First-principles data

cubic La6Sn2NF (No. 225) by r2SCAN+rVV10 => number of 5d electrons per lanthanum atom in filled states 2.0, occupied La 5d band center relative to the Fermi level -1.84 eV, number of 4f electrons per lanthanum atom in filled states 0.2, occupied La 4f band center relative to the Fermi level -1.73 eV, number of 5s electrons per tin atom in filled states 1.4, occupied Sn 5s band center relative to the Fermi level -7.28 eV
monoclinic Ca4RhAg (No. 15) by r²SCAN => number of 4d electrons per rhodium atom in filled states 9.0, occupied Rh 4d band center relative to the Fermi level -1.95 eV, number of 4d electrons per silver atom in filled states 9.9, occupied Ag 4d band center relative to the Fermi level -5.08 eV
Y7Al2Te2 (Imm2) by r²SCAN => number of 5p electrons per tellurium atom in filled states 4.5, occupied Te 5p band center relative to the Fermi level -4.27 eV
monoclinic Sr2Ag2Zn (No. 12) by r²SCAN => number of 4d electrons per silver atom in filled states 9.9, occupied Ag 4d band center relative to the Fermi level -5.06 eV, number of 3d electrons per zinc atom in filled states 10, occupied Zn 3d band center relative to the Fermi level -7.49 eV
Cs2AgSnBr5 (Cmc21) by r2SCAN+rVV10 => number of 5p electrons per tin atom in filled states 1.5, number of 4p electrons per bromine atom in filled states 5.6, centre of gravity of the occupied Br 4p states with respect to the top of the valence band -1.95 eV
rhombohedral K3B6O10Br (No. 160) by r²SCAN => number of 4p electrons per bromine atom in filled states 5.8, centre of gravity of the occupied Br 4p states with respect to the top of the valence band -0.17 eV
tetragonal Sr2Pd4ZnSb3 (No. 115) by r²SCAN => number of 4d electrons per palladium atom in filled states 9.5, occupied Pd 4d band center relative to the Fermi level -3.32 eV, number of 3d electrons per zinc atom in filled states 10, occupied Zn 3d band center relative to the Fermi level -7.53 eV, number of 5s electrons per antimony atom in filled states 1.6, occupied Sb 5s band center relative to the Fermi level -9.89 eV
tetragonal ScFeNiP2 (No. 119) by r²SCAN => number of 3d electrons per scandium atom in filled states 2.0, occupied Sc 3d band center relative to the Fermi level -2.81 eV, number of 3d electrons per iron atom in filled states 7.1, occupied Fe 3d band center relative to the Fermi level -2.29 eV, number of 3d electrons per nickel atom in filled states 8.9, occupied Ni 3d band center relative to the Fermi level -2.93 eV
C16H36Ag2N8O8 (P-1) by r2SCAN+rVV10 => number of 4d electrons per silver atom in filled states 9.9, centre of gravity of the occupied Ag 4d states with respect to the top of the valence band -1.84 eV, number of 2p electrons per carbon atom in filled states 2.5, centre of gravity of the occupied C 2p states with respect to the top of the valence band -5.87 eV, number of 2p electrons per oxygen atom in filled states 4.9, centre of gravity of the occupied O 2p states with respect to the top of the valence band -4.05 eV
Zr3CoGa (C2/m) by r²SCAN => number of 4p electrons per gallium atom in filled states 2.5, occupied Ga 4p band center relative to the Fermi level -2.35 eV
Rb2CaCeSe4 (P2/m) by r2SCAN+rVV10 => number of 4p electrons per rubidium atom in filled states 6.0, centre of gravity of the occupied Rb 4p states with respect to the top of the valence band -10.31 eV, number of 5d electrons per cerium atom in filled states 2.1, number of 4f electrons per cerium atom in filled states 1.0, centre of gravity of the occupied Ce 4f states with respect to the top of the valence band -0.64 eV, number of 4p electrons per selenium atom in filled states 4.9
orthorhombic Cu4GaSn (No. 63) by r²SCAN => number of 3d electrons per copper atom in filled states 9.7, occupied Cu 3d band center relative to the Fermi level -3.48 eV, number of 4s electrons per gallium atom in filled states 1.4, occupied Ga 4s band center relative to the Fermi level -6.98 eV, number of 4p electrons per gallium atom in filled states 2.7, occupied Ga 4p band center relative to the Fermi level -3.90 eV